Calculated properties

r2SCAN meta-GGA predicts that MgLi4P2 [P42/mnm] (remark: doubtful: two programs disagree under PBEsol) has a c lattice constant of 4.229 Å and a mean Li-site bond distance (CN = 9) of 2.647 Å.